Calculated properties

r2SCAN+rVV10 and r2SCAN gives AgCuGa2Te2Se2 (C2) a highest electromechanical coupling k² in the thickness-shear mode of 0.1 %, a highest transverse thin-film piezoelectric coefficient e31,f of 0.08 C/m² and a largest piezoelectric energy harvesting (PEH) figure of merit of 0.1 GPa.
r2SCAN+rVV10 predicts that RuInGa2 (P4_2nm) has a mass per unit volume of 7.70 g/cm3 and an atomization energy per atom of 4.14 eV per atom.
DFT-r2SCAN gives Cu6SnWS8 (P-4m2) a plasma energy ħω_p of 0.23 eV, an rms electron group velocity at EF of 1.41 ×10⁵ m/s, a minimum plasma frequency of 0.22 eV and a highest plasma frequency ωp in any direction of 0.23 eV.
r2SCAN shifted to the HSE06 gap gives natrochalcite-type RbCu2H3Se2O10 a static index of refraction (electronic only) of 1.71, a high-frequency relative permittivity of 2.94, an index of refraction at 589 nm of 1.74, a long-wavelength Δn of 0.076, a Δn(589 nm) of 0.083 and an Abbe's number of 42.
DFT-r2SCAN predicts that CdGaBiTe (R3m) (remark: metallic, and in good metals electrons carry most of the heat; the lattice part leaves out scattering by electrons, so may be too high) has a lowest optical phonon frequency at Γ (imaginary shown as negative) of 30.10 1/cm, a mean κ_lat (T = 300 K) of 6.698 W/mK, a lattice thermal conductivity κ⊥ (normal to c) at 300 K of 6.832 W/mK, a phonon thermal conductivity along the c-axis at 300 K of 6.430 W/mK and a direction-averaged lattice contribution to the thermal conductivity at 300 K with every element isotopically pure of 6.800 W/mK.
r2SCAN+rVV10 predicts that Cs3SnTe3 (C2/c) has a main component Vzz of the EFG tensor at Sn of -4.14 ×10²¹ V/m² and an electric field gradient asymmetry η at the tin nucleus of 0.55.
DFT-HSE06 predicts that Rb3Sr2RhO6 (C2/m) has a computed Eg (direct) of 1.69 eV.
HISS predicts that Cd3Be2STe4 (Cm) (strained +3% in shear between [010] and [100]) has a computed Eg (direct) of 2.327 eV and a hole conductivity effective mass (directional harmonic mean) of 0.336 m_0.
DFT-r2SCAN predicts that FeN2 (Pnnm) (lattice fixed to that of RuN2) (remark: doubtful) has a lowest optical phonon frequency at Γ (imaginary shown as negative) of 153.2 1/cm.
r2SCAN+rVV10 and r2SCAN predicts that Al7Te10 (R32) has a highest electromechanical coupling k² in the thickness-shear mode of 0.2 %, a highest transverse thin-film piezoelectric coefficient e31,f of 0.07 C/m² and a largest piezoelectric energy harvesting (PEH) figure of merit of 0.06 GPa.
DFT-r2SCAN predicts that LaRu3B2 (P6/mmm) (remark: without LO-TO splitting) has an ω_max(Γ) of 575 1/cm.
DFT-r2SCAN predicts that Li2PmNpO6 (R-3) has a NN Li–O separation of 1.97 angstrom, a NN Np–O separation of 2.01 angstrom and a NN Pm–O separation of 2.36 angstrom.
r2SCAN+rVV10 gives BaNiSb2 (Fmm2) a mean atoms-in-molecules (AIM) charge on Ba of 1.26 e, a mean atoms-in-molecules (AIM) charge on Ni of -0.22 e and a mean atoms-in-molecules (AIM) charge on Sb of -0.52 e.
DFT-r2SCAN predicts that ThRu3B2 (P6/mmm) has a Th-6d N(EF) per eV per Th atom of 0.40, a Th-5f N(EF) per eV per Th atom of 0.25, a Ru-4d N(EF) per eV per Ru atom of 0.89 and a B-2p N(EF) per eV per B atom of 0.17.
DFT-r2SCAN gives L12 TiPd3 a density of states N(E) averaged over approximately EF ± 0.4 eV of 0.820 states/eV per atom and a highest phonon frequency at q = 0 for the cell used in the calculation of 250.0 1/cm.
r2SCAN+rVV10 gives C10H16N2O7 (P1) a CBM effective mass of 13.00 m_0.